First-principles data

| Compound | Space group | Method | Result |
|---|---|---|---|
| Th-Cu-Zn compound ThCu$_{4}$Zn | #216 | LDA | conventional cell volume 349.9 Å³; number of formula units Z 4 |
| Al | #225 | GGA-PBE | conventional cell volume (4 atoms) 66.23 Å³ |
| lead strontium titanium oxide (PbSrTi$_{2}$O$_{6}$) | #99 | GGA-PBE | unit cell volume (Z = 1) 126.3 Å³ |
| CuBa$_{2}$TeO$_{6}$ | #12 | GGA-PBEsol | unit-cell volume 562.4 Å³; number of atoms in the cell 40 |
| Mg$_{5}$SSe$_{4}$ | #71 | LDA | unit cell volume 388.6 Å³; number of formula units Z 2 |
| W-Mo compound W$_{5}$Mo$_{4}$ | #12 | EAM (force field) | cell volume V 285.7 Å³; number of formula units Z 2; volume per atom 15.87 Å³ |
| MgAu4Zn3 | R-3m | r²SCAN | volume of the unit cell (hexagonal axes) 384.7 Å³; number of atoms in the cell 24 |
| rubidium lead thallium bromide (RbPbTlBr$_{6}$) | #149 | LDA | cell volume V 325.5 Å³; number of atoms in the cell 9 |
| Zn$_{5}$Hg$_{2}$STe$_{6}$ | #160 | GGA-PBE | unit-cell volume (hexagonal axes) 1266 Å³; number of formula units Z 3 |
| Mo-Co-Cu compound Mo$_{6}$CoCu | #200 | WC | cell volume (8 atoms) 114.7 Å³; volume per atom 14.34 Å³ |
| ZnIn2SnN4 | I-4 | PET-OMAD-S+D3(BJ) (machine-learned potential) | cell volume (Z = 2) 226.6 Å³ |
| barium copper sulfide (Ba$_{7}$Cu$_{4}$S$_{4}$) | #164 | GGA-PBE | volume of the unit cell (15 atoms) 486.4 Å³ |